DFT results

With r2SCAN+rVV10, we obtain for monoclinic Cs2TlInCl6 (space group P21/c) a total spin moment of 0.00 μB per formula unit.

Calculations on Ni2P (space group P-62m) with DFT-r2SCAN yield a net magnetic moment per f.u. of 0.00 μB.